Computed values

PBEsol predicts that zinc germanium nitride [R-3m] has a minimum optical phonon frequency ω_min at the Γ point (imaginary modes negative) of 92.67 cm^-1. PBEsol predicts that RhAgCu2 [P4/mmm] (fixed NiAgCu2 cell) has a minimum optical phonon frequency ω_min at the Γ point (imaginary modes negative) of 148.7 cm^-1. PBEsol predicts that CaMg2As2 [P-3m1] has a minimum optical phonon frequency ω_min at the Γ point (imaginary modes negative) of 110.6 cm^-1, an average κL at 300 K of 5.951 W/(m·K), an in-plane (⊥ c) lattice thermal conductivity at 300 K of 6.228 W/(m·K), a κph ∥ c at 300 K of 5.397 W/(m·K) and an average κL at 300 K (isotopically pure) of 6.019 W/(m·K). MACE-MPA-0 (machine-learned potential) predicts that Sr3GeSe [P3m1] has a minimum optical phonon frequency ω_min at the Γ point (imaginary modes negative) of 34.54 cm^-1. MACE-MPA-0 (machine-learned potential) gives Ba2NbPbO6 [Amm2] a minimum optical phonon frequency ω_min at the Γ point (imaginary modes negative) of 37.42 cm^-1. PBEsol predicts that zinc blende aluminium phosphide ([001]–[110] shear strain: +2.25%) has a minimum optical phonon frequency ω_min at the Γ point (imaginary modes negative) of 432.3 cm^-1, an average κL at 300 K of 85.22 W/(m·K) and an average κL at 300 K (isotopically pure) of 85.22 W/(m·K). Experimentally, unstrained AlP (zincblende, F-43m) has a thermal conductivity of 90 W/(m K) (298 K). PBEsol predicts that NaCl-type magnesium selenide ([110]–[001] shear strain: +5.4%) has a minimum optical phonon frequency ω_min at the Γ point (imaginary modes negative) of 187.9 cm^-1, an orientationally averaged electronic relative permittivity εr,∞ of 6.734 and a n∞ (orientational average) of 2.595. In experiments on unstrained MgSe (halite type, Fm-3m), the refractive index is 2.48 (at 589 nm). In experiments on unstrained MgSe (rock-salt, Fm-3m), the electronic permittivity is 5.95. r2SCAN gives ordered Hf0.5Ti0.5C [P4/nmm] a minimum optical phonon frequency ω_min at the Γ point (imaginary modes negative) of 127.5 cm^-1. SevenNet-l3i5 (machine-learned potential) predicts that RuCuAl4 [I422] has a minimum optical phonon frequency ω_min at the Γ point (imaginary modes negative) of 108.8 cm^-1. PBEsol gives HfNbN2 [P-6m2] a minimum optical phonon frequency ω_min at the Γ point (imaginary modes negative) of 141.4 cm^-1, a 300 K lattice-scattering resistivity in the basal plane of 32.92 μΩ·cm, a c-axis resistivity due to electron-phonon scattering at 300 K of 15.49 μΩ·cm, a total EPC strength λ of 0.442 and a mean free path of electrons at 300 K of 6.092 nm. PET-OMat-S+D3(BJ) (machine-learned potential) gives BeZn2S3 [P3m1] a minimum optical phonon frequency ω_min at the Γ point (imaginary modes negative) of 62.19 cm^-1, an average κL at 300 K of 22.27 W/(m·K), an in-plane (⊥ c) lattice thermal conductivity at 300 K of 23.42 W/(m·K), a κph ∥ c at 300 K of 19.95 W/(m·K) and an average κL at 300 K (isotopically pure) of 23.58 W/(m·K). PBEsol gives rhombohedral LAO [R-3c] (+2.25% [11-20] uniaxial strain) a minimum optical phonon frequency ω_min at the Γ point (imaginary modes negative) of 62.63 cm^-1.